First-principles data

## Li$_8$Rh$_4$Al$_3$Ga (P$\bar{4}$3m)
r²SCAN results
density of states N(E) averaged over approximately E$_F$ ± 0.4 eV: 0.287 states/eV per atom
energy relative to the composition-weighted average of Li$_2$RhGa and Li$_2$RhAl in their F$\bar{4}$3m forms: -1.039 meV/atom

## Hf$_2$C$_3$ (Cmcm), lattice fixed to that of Hf$_2$B$_3$
r²SCAN results
average nearest-neighbor distance: 1.889 Å
average distance from the C site to the atoms in its nearest-neighbour shell: 2.031 Å

## ZnSnF$_4$ (111) surface (Pnna)
r²SCAN results
surface energy γ: 0.3 J/m^2

## Na$_2$Cr$_3$NbSe$_8$ (P2/m)
HSE results
calculated direct band gap: 0.65 eV

## CdI2-type TiCl$_2$
RPBE results
calculated direct band gap: 0.15 eV

## Ba$_2$Ag$_4$Sn$_3$Pb (P$\bar{4}$m2)
r²SCAN results
density of states N(E) averaged over approximately E$_F$ ± 0.2 eV: 0.469 states/eV per atom

## NbVGaC (P$\bar{3}$m1)
r²SCAN results
absolute value of eQV_zz/h at the vanadium nucleus: 0.669 MHz
highest-frequency V NQR line: 0.143 MHz
electric field gradient V$_{zz}$ at Ga: -13.3 ×10²¹ V/m²
EFG asymmetry (Ga): 0.00
absolute value of eQV_zz/h at the gallium nucleus: 54.9 MHz
highest-frequency Ga NQR line: 27.4 MHz

## Sr$_3$SeS$_2$ (P$\bar{3}$m1), calculated at 600 K
r2SCAN+rVV10 results
lattice contribution to the thermal conductivity parallel to a: 3.7 W m-1 K-1
LTC along the b-axis: 3.7 W m-1 K-1
lattice thermal conductivity along [001]: 3.6 W m-1 K-1

## KRhF$_6$ (R$\bar{3}$)
HSE results
calculated band-gap energy: 2.1 eV

## BS (C2/m)
rev-vdW-DF2 results
energy barrier for interlayer sliding: 1.06 meV/Å²
sliding energy barrier (higher value if there are two interlayer gaps): 1.06 meV/Å²

## C$_{10}$H$_8$Br$_2$Cl$_2$CuN$_2$ (P2$_1$/c)
HSE results
maximum absolute local magnetic moment on Cu (atomic-sphere integration): 0.68 Bohr magnetons

## MgZnSe$_2$ (P3m1)
PBEsol on HSE06 bands with spin–orbit coupling results
μ$_h$ in the basal plane at room temperature: 39.03 cm² V⁻¹ s⁻¹
hole mobility parallel to c at room temperature: 18.61 cm² V⁻¹ s⁻¹
longitudinal hole mobility μ$_h$ (along the stress, T = 300 K): 18.61 cm² V⁻¹ s⁻¹
mean hole mobility transverse to the applied stress at room temperature: 39.03 cm² V⁻¹ s⁻¹

## LuY3Ag2 (P4/mmm)
MACE-MPA-0 (machine-learned potential) results
lowest zone-center optical phonon frequency (negative if imaginary): 55.77 cm-1

## CuMn(PO$_4$)$_2$ (P2$_1$/m), calculated at 600 K
r2SCAN+U results
frequency below which phonons contribute 50% of κ$_L$: 73 cm-1
frequency below which phonons contribute 90% of κ$_L$: 351 cm-1

## AlPt (P4/mmm)
AM05 results
remark: doubtful
⟨v$_F$⟩: 9.431 10⁵ m/s

## Hf$_3$Co$_2$Ga$_4$ (P$\bar{6}$)
r²SCAN results
mean atoms-in-molecules (AIM) basin volume for Hf: 14.3 Å3
mean atoms-in-molecules (AIM) basin volume for Co: 15.9 Å3
mean atoms-in-molecules (AIM) basin volume for Ga: 16.6 Å3